DFT results

| Crystal | Space group | Method | Result |
|---|---|---|---|
| InCsI4 | I4_1 | PBE | unit cell volume 2015 Å³; number of formula units Z 4 |
| HfVO4 | I-4m2 | PBEsol | unit cell volume (12 atoms) 146.4 Å³ |
| Au2Nb | Cmcm | r2SCAN | unit cell volume (12 atoms) 208.3 Å³; volume per atom 17.35 Å³ |
| Pt2MoSi3 | Pmc2_1 | PBEsol | unit cell volume 174.0 Å³; number of atoms in the cell 12; volume per atom 14.50 Å³ |
| Ga2AlN2Sb | Cm | PET-MAD-S 1.6 (machine-learned potential) | unit cell volume 183.5 Å³; number of formula units Z 2 |
| CeHf7O16 | P1 | HSE06 | unit cell volume (24 atoms) 274.8 Å³ |
| Pd2LaSb2 | P4/nmm | LDA | unit cell volume (10 atoms) 218.6 Å³ |
| MoV3C4 | I4/mmm | GFN1-xTB (tight binding) | unit cell volume (Z = 4) 285.5 Å³ |
| W3Al5 | P4/mmm | revTPSS | unit cell volume (Z = 1) 119.8 Å³; volume per atom 14.98 Å³ |
| Zr4Pd2O | Fd-3m | r2SCAN | unit cell volume (Z = 16) 1954 Å³ |
| AmLi2O3 | Cmmm | r2SCAN | unit cell volume (12 atoms) 146.4 Å³ |
| GaIn2YN4 | Pmm2 | PBE | unit cell volume (8 atoms) 102.5 Å³ |